DFT results

Task: estimate the r2SCAN result for BaMgO2 (space group Pnma).
Answer: unit cell volume (16 atoms) 238.6 Å³ and volume per atom 14.91 Å³

Task: estimate the LAK result for cubic MgBa₂TeO₆ (space group Fm3̄m, cubic).
Answer: cell volume V (Z = 4) 549.2 Å³

Q: What does rev-vdW-DF2 give for orthorhombic LuGe₂ (space group Cmmm, orthorhombic) (remark: doubtful: the cell isn't fully relaxed)?
A: The unit-cell volume (12 atoms) is 243.7 Å³ and the volume per atom is 20.31 Å³.

Task: estimate the r2SCAN result for orthorhombic RaNi₁₂B₆ (space group Cmcm, orthorhombic).
Answer: cell volume 823.1 Å³, number of formula units Z 4 and volume per atom 10.83 Å³

Q: What does PBE give for tetragonal LaMnO₄ (space group I4₁/a, tetragonal)?
A: The unit cell volume is 324.7 Å³ and the number of formula units Z is 4.

Q: What does PET-MAD-S 1.6 (machine-learned potential) give for trigonal TaGeSi (space group P3₂12, trigonal)?
A: The unit cell volume (Z = 3) is 135.4 Å³.

Task: estimate the r2SCANh result for MgMo2O4 (space group Fd-3m).
Answer: unit cell volume 653.0 Å³, number of atoms in the cell 56 and volume per atom 11.66 Å³

Q: What does PBE give for rock salt AgCl?
A: The cell volume is 176.0 Å³ and the number of atoms in the cell is 8.